Calculated properties

Task: estimate the DFT-PBE result for TaMoN2 [P4/mmm, No. 123].
Answer: volume of the conventional unit cell 41.62 Å³ and number of formula units Z 1

Q: What does DFT-PBEsol give for CdCo3O4 [R-3m, No. 166]?
A: The volume of the conventional unit cell (hexagonal axes, Z = 3) is 241.8 Å³.

Q: What does PET-OMAD-S (machine-learned potential) give for Nb3CN [R3m, No. 160]?
A: The volume of the conventional unit cell (hexagonal axes) is 187.1 Å³, the number of formula units Z is 3 and the volume per atom is 12.47 Å³.

Q: What does DFT (r2SCAN) give for Sc6As5Se [C2/m]?
A: The volume of the conventional unit cell (Z = 2) is 491.6 Å³.

Q: What does HSE06+D3 give for Ca3CdTe2Br4 [R3m, No. 160]?
A: The volume of the conventional unit cell (hexagonal axes) is 905.7 Å³, the number of formula units Z is 3 and the volume per atom is 30.19 Å³.

Task: estimate the DFT (r2SCAN) result for Mn4FeGeSb2 [C2221, No. 20].
Answer: volume of the conventional unit cell 547.5 Å³ and number of atoms in the cell 32

Task: estimate the MACE-MPA-0+D3(BJ) (machine-learned potential) result for Mg2SnSiO6 [R3].
Answer: volume of the conventional unit cell (hexagonal axes) 303.2 Å³, number of formula units Z 3 and volume per atom 10.11 Å³

Q: What does SCAN+rVV10 give for ilmenite-type LiNbO3 [R-3]?
A: The volume of the conventional unit cell (hexagonal axes, 30 atoms) is 326.6 Å³ and the volume per atom is 10.89 Å³.

Task: estimate the DFT-PBEsol result for ZrTiGe2 [P2/m, No. 10].
Answer: volume of the conventional unit cell 68.33 Å³, number of formula units Z 1 and volume per atom 17.08 Å³

Task: estimate the r²SCAN+U result for UTaO5 [P2221, No. 17].
Answer: volume of the conventional unit cell (14 atoms) 197.1 Å³

Q: What does mBEEF give for Sr4AsBr5 [C2/m, No. 12]?
A: The volume of the conventional unit cell is 747.0 Å³, the number of formula units Z is 2 and the volume per atom is 37.35 Å³.

Q: What does DFT (r2SCAN) give for FeScGaAlN4 [Cm, No. 8]?
A: The volume of the conventional unit cell is 1766 Å³, the number of atoms in the cell is 160 and the volume per atom is 11.04 Å³.